r2SCAN meta-GGA run on CaMo2Si2C (space group P4/mmm) finished: ΔE_hull = 69 meV/atom, cohesive energy of the solid = 5.38 eV/atom, electronic density of states at the Fermi level N(E_F) = 0.43 per eV per atom, unenhanced Sommerfeld coefficient γ = 6.12 mJ/(mol K²), calculated density = 5.24 g cm⁻³
r2SCAN meta-GGA run on intermetallic Cr2Ni5Rh2 (space group P-1) finished: ΔE_hull = 87 meV/atom, cohesive energy of the solid = 4.55 eV/atom, electronic density of states at the Fermi level N(E_F) = 1.22 per eV per atom, unenhanced Sommerfeld coefficient γ = 25.92 mJ/(mol K²), calculated density = 9.40 g cm⁻³